Simulation summary

Calculations on Ca4O3 (P-43m) with PBEsol yield a lowest ω_opt(Γ) (< 0 if imaginary) of 165.5 cm^-1, an average lattice thermal conductivity at 300 K of 14.26 W/mK and a directionally averaged lattice thermal conductivity at 300 K without isotope scattering of 14.59 W/mK.

Calculations on Mn6N (P-31m) (-0.8% biaxial strain parallel to (0001)) with PBEsol yield a lowest ω_opt(Γ) (< 0 if imaginary) of 191.1 cm^-1.